Calculated properties

With DFT-HSE06, we obtain for C16H15FO4 (space group #2) a calculated minimum vertical gap between the valence and conduction bands of 3.31 eV and a calculated band-gap energy (incl. SOC) of 3.31 eV. Calculations on TaRu5Si4 (space group #123) with DFT-HSE06 (remark: doubtful) yield a frequency of the lowest Γ-point optical mode (negative values denote imaginary frequencies) of -51.77 cm⁻¹. With DFT-r2SCAN, we obtain for the (10-1) surface plane of AcAsS (space group #12) a surface energy of 0.58 J m⁻². With r2SCAN+rVV10 shifted to the HSE06 gap, we obtain for Tl3Y3SnS8 (space group R-3m) an ordinary refractive index at 589 nm of 2.67 and a refractive index nc at 589 nm of 2.70.